CaLaSi4 in I-4m2 by DFT-r2SCAN → color coordinate L* 76, CIELAB a* 1, CIE 1976 b* coordinate 3, C* 4
ZrZn2 in P6/mmm by DFT-r2SCAN → color coordinate L* 74, CIELAB a* 0.00, CIE 1976 b* coordinate 5, C* 5
Sr2Ir3CuSn4 in P-4m2 by DFT-r2SCAN → color coordinate L* 78, CIELAB a* 1, CIE 1976 b* coordinate 5, C* 5
Cs3In2I7 in I4/mmm by r²SCAN+rVV10 → color coordinate L* 41, CIELAB a* -4, CIE 1976 b* coordinate -2, C* 5
Zr5Sb3Se in P6_3/mcm by DFT-r2SCAN → color coordinate L* 75, CIELAB a* 5, CIE 1976 b* coordinate 8, C* 9
WPd6Pt in Amm2 by DFT-r2SCAN → color coordinate L* 83, CIELAB a* -1, CIE 1976 b* coordinate 1, C* 1
CuSeS in P213 by DFT-r2SCAN → color coordinate L* 55, CIELAB a* -10, CIE 1976 b* coordinate -19, C* 22
Ca2Pd3AuIn2 in P3m1 by DFT-r2SCAN → color coordinate L* 81, CIELAB a* 5, CIE 1976 b* coordinate 11, C* 12
BaAu2SnSi in P4/nmm by DFT-r2SCAN → color coordinate L* 75, CIELAB a* -2, CIE 1976 b* coordinate -1, C* 2
Ba4LaS5 in I4/m by r²SCAN+rVV10 → color coordinate L* 38, CIELAB a* -3, CIE 1976 b* coordinate -12, C* 12
RaLaBr4 in C2/c by r²SCAN+rVV10 → color coordinate L* 45, CIELAB a* 8, CIE 1976 b* coordinate 9, C* 12
Sc2MgC in P63/mmc by DFT-r2SCAN → color coordinate L* 72, CIELAB a* 1, CIE 1976 b* coordinate 5, C* 5